Computed values

1. Ca2Pd3Au (R-3m, No. 166): r2SCAN Pd NQCC (absolute value) 180 MHz, Pd NQR frequency ν_NQR (highest line) 54.0 MHz
2. K2Cu3ZrF12 (C2): r2SCAN+U Zr NQCC (absolute value) 7.44 MHz, Zr NQR frequency ν_NQR (highest line) 2.01 MHz
3. C20H12CuN2O4 (C2/c, No. 15): r2SCAN+rVV10 Cu NQCC (absolute value) 23.2 MHz, Cu NQR frequency ν_NQR (highest line) 11.6 MHz
4. MgZn2Al (P4/mmm, No. 123): r2SCAN Zn NQCC (absolute value) 2.48 MHz, Zn NQR frequency ν_NQR (highest line) 0.734 MHz, principal component of the electric field gradient at the aluminum site 0.67 ×10²¹ V/m², EFG asymmetry (Al) 0.00, Al NQCC (absolute value) 2.39 MHz, Al NQR frequency ν_NQR (highest line) 0.716 MHz
5. L12 trititanium aluminide: r2SCAN Al NQCC (absolute value) 0.455 MHz, Al NQR frequency ν_NQR (highest line) 0.136 MHz
6. BaCuSnSb (Cmcm, No. 63): r2SCAN+rVV10 Cu NQCC (absolute value) 5.08 MHz, Cu NQR frequency ν_NQR (highest line) 2.54 MHz, principal component of the electric field gradient at the tin site -18.3 ×10²¹ V/m², EFG asymmetry (Sn) 0.00, principal component of the electric field gradient at the antimony site 33.8 ×10²¹ V/m², EFG asymmetry (Sb) 0.96
7. CaTiIr2Al (I-4m2, No. 119): r2SCAN Ti NQCC (absolute value) 11.6 MHz, Ti NQR frequency ν_NQR (highest line) 2.50 MHz, principal component of the electric field gradient at the aluminum site 0.75 ×10²¹ V/m², EFG asymmetry (Al) 0.00, Al NQCC (absolute value) 2.65 MHz, Al NQR frequency ν_NQR (highest line) 0.794 MHz
8. LaIr4In2Ge4 (I-42m, No. 121): r2SCAN In NQCC (absolute value) 420 MHz, In NQR frequency ν_NQR (highest line) 66.0 MHz, principal component of the electric field gradient at the germanium site -16.8 ×10²¹ V/m², EFG asymmetry (Ge) 0.32, Ge NQCC (absolute value) 79.7 MHz, Ge NQR frequency ν_NQR (highest line) 13.2 MHz
9. Sr2Pd4ZnGe3 (P-4m2, No. 115): r2SCAN Zn NQCC (absolute value) 9.88 MHz, Zn NQR frequency ν_NQR (highest line) 2.96 MHz
10. C13H15ClN2O (P21): r2SCAN+rVV10 Cl NQCC (absolute value) 68.7 MHz, Cl NQR frequency ν_NQR (highest line) 34.4 MHz
11. BiCdSe2Cl (C2/m, No. 12): r2SCAN+rVV10 Cl NQCC (absolute value) 14.3 MHz, Cl NQR frequency ν_NQR (highest line) 7.35 MHz
12. Cs2Co2PtSe4 (Fmmm): r2SCAN+rVV10 Co NQCC (absolute value) 114 MHz, Co NQR frequency ν_NQR (highest line) 24.1 MHz, principal component of the electric field gradient at the selenium site 11.6 ×10²¹ V/m², EFG asymmetry (Se) 0.61
13. Ti6Ga2As (P-62m, No. 189): r2SCAN As NQCC (absolute value) 35.7 MHz, As NQR frequency ν_NQR (highest line) 17.8 MHz
14. BaAl2Te4 (I4/m, No. 87): r2SCAN+rVV10 Al NQCC (absolute value) 0.059 MHz, Al NQR frequency ν_NQR (highest line) 0.018 MHz, principal component of the electric field gradient at the tellurium site -23.5 ×10²¹ V/m², EFG asymmetry (Te) 0.06
15. NiCo2O6 (Cmce, No. 64): r2SCAN+U+rVV10 Co NQCC (absolute value) 137 MHz, Co NQR frequency ν_NQR (highest line) 29.4 MHz
16. tetragonal chromium monoboride (I4_1/amd, No. 141): r2SCAN B NQCC (absolute value) 0.072 MHz, B NQR frequency ν_NQR (highest line) 0.037 MHz